With hybrid DFT (HSE06), we obtain for triclinic Fe23O25 (P-1) a maximum absolute local magnetic moment on Fe (atomic-sphere integration) of 3.95 μ_B and a maximum absolute local magnetic moment on O (atomic-sphere integration) of 0.16 μ_B.
With hybrid DFT (HSE06), we obtain for triclinic Rb4CuGe2O7 (P-1) a maximum absolute local magnetic moment on Cu (atomic-sphere integration) of 0.70 μ_B.
With hybrid DFT (HSE06), we obtain for Ba3Y2ReO9 (P-3m1) a maximum absolute local magnetic moment on Re (atomic-sphere integration) of 0.44 μ_B.
With hybrid DFT (HSE06), we obtain for CsPoF6 (R-3m) a maximum absolute local magnetic moment on F (atomic-sphere integration) of 0.14 μ_B and a maximum absolute local magnetic moment on Po (atomic-sphere integration) of 0.11 μ_B.